Formula  Symmetry  Case  Theory  Remark  Result
BaZr(BO3)2  R-3  K on Ba's site  r2SCAN with HSE06 band edges  further charges may be stable  number of unpaired spins in charge state 0 1; number of unpaired spins in charge state -1 0.00
Ni3PdAl4  P4/mmm  -  r²SCAN  -  CIE 1976 lightness 64; color coordinate a* 4; yellowness (b*) -15; chroma in the CIE L*a*b* colour space 15
Y2Be2GeO7  P-421m  -  r²SCAN  -  lattice thermal conductivity along the most conductive direction at 300 K (BTE, r2SCAN) 5.76 W m⁻¹ K⁻¹
Sc3Bi2S  C2/m  -  WC  -  electronic DOS in a window of about ±0.4 eV centered on the Fermi energy 0.469 states/eV per atom
C22H24N4O4Zn  P-1  H vacancy, site 2i at 0.35 0.5 0.93  DD-RSH-CAM  -  trap level Et − Ev (0/+1) 3.26 eV; trap depth Ec − Et (0/+1) 1.30 eV; trap level Et − Ev (−1/0) 3.66 eV; trap depth Ec − Et (−1/0) 0.90 eV
CsCu2ICl2  P21/m  -  r2SCAN+rVV10  -  elastic tensor component C46 1.6 GPa
TiMo4  I4/m  spin-orbit: if heavy  r²SCAN  -  electrical resistivity of a square nanowire 8 nm wide at 300 K (r2SCAN, with any SOC correction) 17.9 uOhm cm
CaSnF6  Fm-3m  fluorine self-interstitial  HSE06  -  trap level Et − Ev (0/+1) 0.74 eV; trap depth Ec − Et (0/+1) 7.36 eV; trap level Et − Ev (−1/0) 2.91 eV; trap depth Ec − Et (−1/0) 5.19 eV